Calculated properties

[r2SCAN+rVV10 with HSE06 band edges] film of LaCuOSe(102) on BaSnO3(110): valence offset (film less substrate) = 2.68 eV, conduction offset (film less substrate) = 2.72 eV
[r2SCAN+rVV10 with HSE06 band edges] film of Sc2O3(100) on ScNbO4(010): valence offset (film less substrate) = 0.28 eV, conduction offset (film less substrate) = 0.83 eV
[r2SCAN+rVV10 with HSE06 band edges] film of NaF(100) on CaF2(110), fit 2: valence offset (film less substrate) = 0.203 eV, conduction offset (film less substrate) = -0.453 eV
[r2SCAN+rVV10 with HSE06 band edges] Pnma Sb2S3(100) on F-43m AlAs(110): valence offset (film less substrate) = -0.96 eV, conduction offset (film less substrate) = -1.16 eV
[r2SCAN+rVV10 with HSE06 band edges] film of HfS3(001) on PbTe(100): valence offset (film less substrate) = -1.67 eV
[r2SCAN+rVV10] film of CdSnAs2(110) on AgInSe2(110) (remark: not checked against measurements): valence offset (film less substrate) = 0.30 eV, conduction offset (film less substrate) = -0.03 eV
[r2SCAN+rVV10 with HSE06 band edges] film of Na2S(111) on PbI2(0001): valence offset (film less substrate) = 1.56 eV, conduction offset (film less substrate) = 2.94 eV
[r2SCAN+rVV10 with HSE06 band edges] F-43m CdSe(110) on P-4m2 CdZnTe2(100) [zincblende (110)], fit 3 (remark: this method missed its lab check): valence offset (film less substrate) = -0.72 eV, conduction offset (film less substrate) = -0.86 eV
[r2SCAN+rVV10 with HSE06 band edges] F-43m ZnSe(110) on Pca21 Bi2MoO6(100): valence offset (film less substrate) = 2.36 eV, conduction offset (film less substrate) = 1.66 eV
[r2SCAN+rVV10] F-43m BeTe(110) on I-42d CuGaSe2(110), fit 3 (remark: this method missed its lab check): valence offset (film less substrate) = -0.20 eV, conduction offset (film less substrate) = 1.26 eV
[r2SCAN+rVV10] P-4m2 AlInP2(001) [zincblende (100)] on I-42d MgGeP2(001), fit 2 (remark: not checked against measurements): valence offset (film less substrate) = 0.00 eV, conduction offset (film less substrate) = 0.12 eV
[r2SCAN+rVV10 with HSE06 band edges] film of BiFeO3(11-20) on ZnSe(110): valence offset (film less substrate) = -1.28 eV, conduction offset (film less substrate) = -0.240 eV
[r2SCAN+rVV10 with HSE06 band edges] P63/mmc WS2(0001) on P63mc CdSe(10-10): valence offset (film less substrate) = 0.52 eV, conduction offset (film less substrate) = 0.57 eV
[r2SCAN+rVV10 with HSE06 band edges] film of Zn2V2O7(111) on HfSiO4(110): valence offset (film less substrate) = 0.24 eV, conduction offset (film less substrate) = -3.60 eV
[r2SCAN+rVV10 with HSE06 band edges] film of SiS2(110) on Ge(110), fit 3: valence offset (film less substrate) = -2.60 eV, conduction offset (film less substrate) = 0.609 eV
[r2SCAN+rVV10 with HSE06 band edges] film of ZnO(10-10) on BaTe(100): valence offset (film less substrate) = -1.64 eV, conduction offset (film less substrate) = -1.16 eV
[r2SCAN+rVV10 with HSE06 band edges] P63mc BeO(10-10) on R-3m RbHoS2(10-14) (remark: 4f levels left out): valence offset (film less substrate) = -2.42 eV, conduction offset (film less substrate) = 4.02 eV
[r2SCAN+rVV10 with HSE06 band edges] R-3m YOF(0001) on P42/mnm MnF2(100): valence offset (film less substrate) = -1.02 eV, conduction offset (film less substrate) = 0.82 eV
[r2SCAN+rVV10 with HSE06 band edges] film of Hf2N2S(0001) on GaGeTe(0001): valence offset (film less substrate) = -1.27 eV, conduction offset (film less substrate) = -0.33 eV
[r2SCAN+rVV10 with dielectric-dependent hybrid r2SCAN band edges] Fd-3m Ge(110) on F-43m InP(110): valence offset (film less substrate) = 0.89 eV [expt.: the interface of Ge with InP: valence band offset = 0.64 eV (Ge's edge is the higher, (110) face, amorphous Ge on InP(110), photoemission)]
[r2SCAN+rVV10 with HSE06 band edges] film of AgI(111)B on MoSe2(0001): valence offset (film less substrate) = -0.144 eV, conduction offset (film less substrate) = 0.731 eV
[r2SCAN+rVV10 with HSE06 band edges] film of hexagonal MoS2(0001) on Te4O9(0001): valence offset (film less substrate) = 1.88 eV, conduction offset (film less substrate) = -0.29 eV
[r2SCAN+rVV10 with HSE06 band edges] C2/m SrBi2O4(100) on Pm-3m CsPbBr3(110): valence offset (film less substrate) = -1.20 eV, conduction offset (film less substrate) = 1.31 eV
[r2SCAN+rVV10 with HSE06 band edges] film of cubic C(110) on CaIn2P2(0001): valence offset (film less substrate) = -1.69 eV, conduction offset (film less substrate) = 2.48 eV